First-principles data

Q: What does vdW-DF-cx give for 2H-I₂Pb?
A: The exfoliation energy is 12.8 meV/Å².